Calculated properties

crystal	space group	method	result
Sc15HfIrSi15O56	C2, no. 5	r2SCAN meta-GGA	magnetic moment 0.00 μB per formula unit
Ca2Y2O5	Cmce	HSE06 hybrid DFT	magnetic moment 0.00 μB per formula unit
Y2ScNi3Si3	P-6m2, no. 187	r2SCAN meta-GGA	total spin moment 0.00 μB/formula unit
RbMn4AsTe3	Amm2, no. 38	r²SCAN+rVV10	total magnetic moment 0.00 μB per formula unit
MnO	Pm-3n, no. 223	r²SCAN+U	net magnetic moment per f.u. 0.00 μB
MnFeCo	I4mm	GGA-PBEsol	magnetic moment per formula unit 6.35 μB
Pt2Au4Ga	P4/mmm	r2SCAN meta-GGA	net magnetic moment 0.00 μB per formula unit
BaBi2F8	C2/m, no. 12	HSE06 hybrid DFT	magnetic moment per formula unit 0.00 μB